Simulation summary

When arsenic (As) (Imma) is calculated with HSE06+D3(BJ), the theoretical band gap is 0.0 eV. Experimentally, As (amorphous) has a band gap of 1.18 eV (300 K).
When As₂Pt₂Sr (P2₁/c) is calculated with r2SCAN+rVV10, the bulk modulus K is 112 GPa.
When Au₂InSb (Amm2) is calculated with r²SCAN, the main component Vzz of the EFG tensor at In is 3.32 ×10²¹ V/m², the electric field gradient asymmetry η at the indium nucleus is 0.13, the magnitude of e²qQ/h at the In site is 62.0 MHz, the highest zero-field quadrupole resonance frequency of the In nuclei is 10.3 MHz, the main component Vzz of the EFG tensor at Sb is -5.69 ×10²¹ V/m² and the electric field gradient asymmetry η at the antimony nucleus is 0.87.
When B₂CaGeO₆ (R3̄) is calculated with HSE, the theoretical minimum vertical gap between the valence and conduction bands is 6.90 eV.